First-principles data

Rb4Zn7Pb6Sb10 (R3c), temperature: 300 by Boltzmann equation in r²SCAN => mean lattice thermal conductivity in r2SCAN at 300 K 0.55 W/(m K), lattice thermal conductivity in its worst direction at 300 K by the Boltzmann equation in r2SCAN 0.55 W/(m K), ratio of the best direction's lattice thermal conductivity to the worst's at 300 K by the Boltzmann equation in r2SCAN 1.04, mean width of the phonons, as a share of their frequency, at 300 K by the Boltzmann equation in r2SCAN 2.50 %, share of the lattice thermal conductivity that is tunnelling between modes at 300 K by the Boltzmann equation in r2SCAN 22.00 %
C-type Lu2O3, temperature: 300 by Boltzmann equation in r²SCAN => mean lattice thermal conductivity in r2SCAN at 300 K 13.8 W/(m K), lattice thermal conductivity in its worst direction at 300 K by the Boltzmann equation in r2SCAN 13.80 W/(m K), ratio of the best direction's lattice thermal conductivity to the worst's at 300 K by the Boltzmann equation in r2SCAN 1.00, mean width of the phonons, as a share of their frequency, at 300 K by the Boltzmann equation in r2SCAN 1.25 %, share of the lattice thermal conductivity that is tunnelling between modes at 300 K by the Boltzmann equation in r2SCAN 7.56 % [experiment: thermal conductivity = 12.5 W/(m K) (cubic)]
ZrSn2O6 (P42/mnm), temperature: 300 by Boltzmann equation in r²SCAN => mean lattice thermal conductivity in r2SCAN at 300 K 25.0 W/(m K), lattice thermal conductivity in its worst direction at 300 K by the Boltzmann equation in r2SCAN 22.74 W/(m K), ratio of the best direction's lattice thermal conductivity to the worst's at 300 K by the Boltzmann equation in r2SCAN 1.30, mean width of the phonons, as a share of their frequency, at 300 K by the Boltzmann equation in r2SCAN 1.14 %, share of the lattice thermal conductivity that is tunnelling between modes at 300 K by the Boltzmann equation in r2SCAN 2.15 %
Sc3AsSe3 (Pm-3m), temperature: 300 by Boltzmann equation in r²SCAN (remark: without scattering by electrons) => mean lattice thermal conductivity in r2SCAN at 300 K 8.92 W/(m K), lattice thermal conductivity in its worst direction at 300 K by the Boltzmann equation in r2SCAN 8.92 W/(m K), ratio of the best direction's lattice thermal conductivity to the worst's at 300 K by the Boltzmann equation in r2SCAN 1.00
TaIrSi (F-43m), temperature: 300 by Boltzmann equation in r²SCAN => mean lattice thermal conductivity in r2SCAN at 300 K 49.4 W/(m K), lattice thermal conductivity in its worst direction at 300 K by the Boltzmann equation in r2SCAN 49.43 W/(m K), ratio of the best direction's lattice thermal conductivity to the worst's at 300 K by the Boltzmann equation in r2SCAN 1.00, mean width of the phonons, as a share of their frequency, at 300 K by the Boltzmann equation in r2SCAN 0.27 %, share of the lattice thermal conductivity that is tunnelling between modes at 300 K by the Boltzmann equation in r2SCAN 0.39 %
LaFe6Ni2TlSb24 (R-3), temperature: 300 by Boltzmann equation in r²SCAN => mean lattice thermal conductivity in r2SCAN at 300 K 2.34 W/(m K), lattice thermal conductivity in its worst direction at 300 K by the Boltzmann equation in r2SCAN 2.23 W/(m K), ratio of the best direction's lattice thermal conductivity to the worst's at 300 K by the Boltzmann equation in r2SCAN 1.14, mean width of the phonons, as a share of their frequency, at 300 K by the Boltzmann equation in r2SCAN 0.80 %, share of the lattice thermal conductivity that is tunnelling between modes at 300 K by the Boltzmann equation in r2SCAN 10.00 %
YAlTeO6 (P312), temperature: 300 by Boltzmann equation in r²SCAN => mean lattice thermal conductivity in r2SCAN at 300 K 13.0 W/(m K), lattice thermal conductivity in its worst direction at 300 K by the Boltzmann equation in r2SCAN 10.96 W/(m K), ratio of the best direction's lattice thermal conductivity to the worst's at 300 K by the Boltzmann equation in r2SCAN 1.27, mean width of the phonons, as a share of their frequency, at 300 K by the Boltzmann equation in r2SCAN 0.89 %, share of the lattice thermal conductivity that is tunnelling between modes at 300 K by the Boltzmann equation in r2SCAN 1.34 %
CuCd2BSe4 (I-4), temperature: 300 by Boltzmann equation in r²SCAN => mean lattice thermal conductivity in r2SCAN at 300 K 2.92 W/(m K), lattice thermal conductivity in its worst direction at 300 K by the Boltzmann equation in r2SCAN 2.47 W/(m K), ratio of the best direction's lattice thermal conductivity to the worst's at 300 K by the Boltzmann equation in r2SCAN 1.27, mean width of the phonons, as a share of their frequency, at 300 K by the Boltzmann equation in r2SCAN 2.53 %, share of the lattice thermal conductivity that is tunnelling between modes at 300 K by the Boltzmann equation in r2SCAN 3.81 %
PtSnO4 (P21212), temperature: 300 by Boltzmann equation in r²SCAN => mean lattice thermal conductivity in r2SCAN at 300 K 18.5 W/(m K), lattice thermal conductivity in its worst direction at 300 K by the Boltzmann equation in r2SCAN 16.42 W/(m K), ratio of the best direction's lattice thermal conductivity to the worst's at 300 K by the Boltzmann equation in r2SCAN 1.28, mean width of the phonons, as a share of their frequency, at 300 K by the Boltzmann equation in r2SCAN 0.81 %, share of the lattice thermal conductivity that is tunnelling between modes at 300 K by the Boltzmann equation in r2SCAN 1.71 %